DFT results

r2SCAN+U gives the (0001) face of MnSnF<sub>6</sub> in R-3 (outermost layer half a layer of Mn, subsurface 3 F) a local magnetic moment of the topmost Mn atoms of 4.17 μB. DFT (PBEsol) gives Ta<sub>3</sub>NbC in C2/m a density of states within about 0.2 eV of the Fermi energy of 0.606 states/eV per atom, a G<sub>VRH</sub> of 89.53 GPa, a Young's modulus E in the Hill approximation of 236.9 GPa, a Poisson's ratio ν<sub>H</sub> in the Hill approximation of 0.323, a polycrystalline longitudinal sound velocity of 4.938 km s⁻¹ and a v<sub>t</sub> (polycrystal) of 2.525 km s⁻¹. r2SCAN+U gives SrMn<sub>2</sub>V<sub>2</sub>O<sub>8</sub> in I4<sub>1</sub>cd an average volume per atom of 12.9 A^3/atom. r2SCAN+SOC gives Mg<sub>2</sub>LaCuP<sub>3</sub> in P6<sub>3</sub>/mmc an average volume per atom of 22.2 A^3/atom. DFT (PBEsol) predicts that KLaHfTiO<sub>6</sub> in F-43m has an average volume per atom of 12.7 A^3/atom. r2SCAN meta-GGA gives Sr<sub>3</sub>Cu<sub>2</sub>O<sub>7</sub> in I4/mmm a magnetization of 0.021 T and a spin polarization at E<sub>F</sub> of -37 %. r2SCAN+rVV10 gives Na<sub>4</sub>EuGe<sub>2</sub>Te<sub>6</sub> in C2 a main component V<sub>zz</sub> of the EFG tensor at Eu of -2.18 ×10²¹ V/m², a Eu quadrupolar asymmetry parameter η<sub>Q</sub> of 0.01, an unsigned quadrupole coupling constant (QCC) of Eu of 47.7 MHz, a highest ν<sub>NQR</sub>(Eu) of 14.3 MHz, a main component V<sub>zz</sub> of the EFG tensor at Ge of -4.47 ×10²¹ V/m² and a Ge quadrupolar asymmetry parameter η<sub>Q</sub> of 0.05. r2SCAN+rVV10 predicts that Zr2Se3S3 in Pm has a formation energy per atom of -1.31 eV per atom.